DFT results

formula	space group	system	theory	result
Rh₄ScY₃	P4/mmm, #123	-	r2SCAN meta-GGA	ΔHf -0.90 eV/atom
alpha-stannous selenide	Pnma, #62	-	r2SCAN+rVV10	valence-band density-of-states effective mass 1.1 m₀; hole effective density of states (Nv) at 300 K 2.7e+19 cm^-3; E(VB) − E(VB−1) 0.00 eV
Pd2Pb2SeS	Pc	2 + 2 superlattice	r2SCAN meta-GGA	electronic density of states near the Fermi level (within about 0.4 eV) 0.285 states/eV per atom
BiPd₅Mg₂	Pbam, #55	-	r2SCAN meta-GGA	Bi quadrupolar coupling magnitude 101 MHz; highest zero-field quadrupole resonance frequency of the Bi nuclei 16.7 MHz
ZnAu₆Ca₅	Immm, #71	-	r2SCAN meta-GGA	ΔHf -0.71 eV/atom
ZnSiSbAs	Pc	2 + 2 superlattice	HSE06 hybrid DFT	theoretical density 4.929 g/cc; mean nearest-neighbor separation 2.444 Å; lattice parameter a 7.043 Å; lattice parameter b 8.292 Å; unit-cell edge length c 7.040 Å; cell angle beta (conventional cell) 108.0 °
PtCa₂Si₃	Fmmm, #69	-	r2SCAN meta-GGA	Fermi-level DOS including spin-orbit effects 0.34 per eV per atom; E_coh (SOC) 4.71 eV/atom
Hf₂CrNa₂S₆	C2/m, #12	-	r2SCAN meta-GGA	net spin moment 0.00 μB/atom